Computed values

triclinic LiI2 (space group #2)
functional: PBEsol+D3
calculated direct gap E_g,dir: 1.468 eV

monoclinic FeSbSe (space group #14), (010) surface, 6.0-Å-thick slab
functional: r2SCAN+rVV10
calculated direct gap E_g,dir: 0.408 eV